Simulation summary

## strontium metavanadate (SrV2O6) [P-31m], holes in the valence band
HSE06+SOC results
Seebeck coefficient at 900 K (doping 1e+18 per cm³): 855 μV/K
Seebeck coefficient at 900 K (doping 1e+19 per cm³): 657 μV/K
Seebeck coefficient at 900 K (doping 1e+20 per cm³): 459 μV/K
Seebeck coefficient at 900 K (doping 1e+21 per cm³): 265 μV/K

## La5Ge2Sb [Fmmm], neutral Ge_{i} center, relative to the pure elements, supercell of 32 atoms
DFT (r2SCAN) results
formation energy: -0.3 eV

## cubic CdS(110)/cubic CuI(110) stack
r2SCAN+rVV10 with HSE06 band edges results
valence offset (film less substrate): -1.18 eV
conduction offset (film less substrate): -1.62 eV

## La3Ag2NiSn3 [P-62m]
MACE-MPA-0 (machine-learned potential) results
formation energy: -0.6 eV per atom

## Cd2Li2O3 [R-3m]
DFT (r2SCAN) results
net magnetic moment: 0.0 μB per atom

## (010)-oriented Co2NbB2 surface [Cmc2_1], 19.0 Å slab
DFT-PBEsol results
density of states within about 0.2 eV of the Fermi level: 0.726 states/eV per atom

## RuMgTeO6 [P4_2nm]
DFT (r2SCAN) results
calculated band gap: 1.0 eV

## NaKSe [Pnma], conduction-band electrons
HSE06+SOC results
Seebeck coefficient at 600 K (doping 1e+18 per cm³): -408 μV/K
Seebeck coefficient at 600 K (doping 1e+19 per cm³): -218 μV/K
Seebeck coefficient at 600 K (doping 1e+20 per cm³): -73 μV/K

## NdRbTe2 [R-3m], at a temperature of 300 K
r2SCAN+rVV10 results
median free path (heat carriers): 16 nm
median speed (heat carriers): 1.5 km/s
median lifetime (heat carriers): 10 ps

## C6O3N6 [P63/m]
r2SCAN+D4 results
shear modulus: 4 GPa
Young's modulus: 10 GPa

## Cs2Ni3S4 [P63/mmc], Pm on Ni's site, in the growth that favours it most
r2SCAN+rVV10 with HSE06 band edges results
formation energy with Fermi level in mid gap: 3.32 eV

## GdSr3Sb3 [Cc]
r2SCAN+rVV10 shifted to the HSE06 gap results
calculated onset above band gap: 0.24 eV
onset of direct absorption at 10 per μm: 1.66 eV
direct absorption at 589 nm: 27 per μm
efficiency of an ideal solar cell 0.5 μm thick by direct absorption: 25.3 %

## Ag2SiP2 [I-42d]
r2SCAN+SOC results
remark: The undoped crystal's own electrons and holes change the coefficient by 10 μV/K or more up to 10¹⁸ per cm³ at 600 K and up to 10¹⁹ at 900 K, and the second set's often at heavier doping and lower temperature too. Those values, of which some even have their sign reversed, hang on the gap, and on giving electrons and holes the same relaxation time. r2SCAN usually makes a gap too narrow. HSE06 gives these bands a gap of 0.62 eV
undoped conductivity over relaxation time (a, 300 K): 0.0014 ×10¹⁸ per Ω m s
undoped conductivity over relaxation time (a, 600 K): 0.11 ×10¹⁸ per Ω m s
undoped conductivity over relaxation time (a, 900 K): 0.60 ×10¹⁸ per Ω m s
undoped conductivity over relaxation time (c, 300 K): 0.0011 ×10¹⁸ per Ω m s
undoped conductivity over relaxation time (c, 600 K): 0.080 ×10¹⁸ per Ω m s
undoped conductivity over relaxation time (c, 900 K): 0.41 ×10¹⁸ per Ω m s

## ordered ZnSe0.25S0.75 [R3m], F_{S} center, Wyckoff position 3a at (0, 0, 0.56), chemical potentials most favourable to the defect
r2SCAN with HSE06 band edges results
formation energy with Fermi level at valence band top (charge +1): -0.19 eV
formation energy with Fermi level at valence band top (charge -1): 3.81 eV

## GaCoLiF6 [P4_2nm]
r2SCAN+U results
largest spin moment within a sphere: 2.65 μB
best other order less best altermagnet: -0.7 meV per magnetic atom

## InFeZr2 [P4/mmm]
PET-OMat-S (machine-learned potential) results
lowest optical phonon at the zone centre (negative if imaginary): 91.46 cm⁻¹